{"formula": "BaAl4S7", "sg": "#42", "xc": "r2SCANh", "unit cell volume (Z = 8) [Å³]": 2177, "volume per atom [Å³]": 22.68}
{"formula": "YGa3N4", "sg": "#31", "xc": "r2SCAN", "unit cell volume (16 atoms) [Å³]": 191.5}
{"formula": "Mg3TeO6", "sg": "R3", "xc": "r2SCAN", "unit cell volume (hexagonal axes) [Å³]": 317.4, "number of atoms in the cell": 30}
{"formula": "GeTiO3", "sg": "R-3", "xc": "LDA", "unit cell volume (hexagonal axes, Z = 6) [Å³]": 394.0}
{"formula": "Ru3Ni", "sg": "#187", "xc": "r2SCAN", "unit cell volume [Å³]": 51.56, "number of formula units Z": 1}
{"formula": "MoCrSi2", "sg": "#4", "xc": "PBEsol", "unit cell volume (8 atoms) [Å³]": 104.4}
{"formula": "In2GaAl3P3N3", "sg": "#8", "xc": "PBE", "unit cell volume (24 atoms) [Å³]": 404.2, "volume per atom [Å³]": 16.84}
{"formula": "Ca2N", "sg": "R-3m", "xc": "optB86b-vdW", "unit cell volume (hexagonal axes) [Å³]": 209.2, "number of atoms in the cell": 9}